Within DFT-r2SCAN, HfFeRhGa (F-43m) is found to have a shear modulus of 96.8 GPa, a Young's modulus of elasticity of 245 GPa, a ν of 0.27, a ρ of 11.7 g/cm3, a K of 174 GPa and an AU of 0.05.
Within DFT-r2SCAN, AlSr₃N₃ (No. 176) is found to have a shear modulus of 38 GPa and a Young's modulus of elasticity of 94 GPa.
Within DFT-r2SCAN, Zn₆Ba₃Si₄TeO₂₀ (No. 12) is found to have a shear modulus of 46.1 GPa, a Young's modulus of elasticity of 121 GPa, a ν of 0.32, a ρ of 5.03 g/cm3, a K of 109 GPa and an AU of 0.16. Measurements on Zn6Ba3Si4TeO20 (monoclinic) find a density of 5.025 g/cm³ (X-ray).
Within DFT-r2SCAN, Sc₅Si₂Sb (No. 140) is found to have a shear modulus of 50.7 GPa, a Young's modulus of elasticity of 127 GPa, a ν of 0.25, a ρ of 4.03 g/cm3, a K of 85.5 GPa and an AU of 0.50.
vlodavetsite (Ca₂Al(SO₄)₂ClF₂·4H₂O) was studied in DFT-r2SCAN, where its shear modulus equals 24.7 GPa, its Young's modulus of elasticity equals 63.0 GPa, its ν equals 0.27, its ρ equals 2.38 g/cm3, its K equals 44.3 GPa and its AU equals 1.7.
Zn₆BiIO₈F₈ (No. 10) was studied in r2SCAN+rVV10, where its shear modulus equals 50 GPa and its Young's modulus of elasticity equals 134 GPa.
Within r2SCAN+rVV10, WBaO₃ (No. 221) is found to have a shear modulus of 98 GPa and a Young's modulus of elasticity of 253 GPa.
Within DFT-r2SCAN, Pt₆SrB₄ (No. 164) is found to have a shear modulus of 29.8 GPa, a Young's modulus of elasticity of 84.7 GPa, a ν of 0.42, a ρ of 12.5 g/cm3, a K of 176 GPa and an AU of 8.5.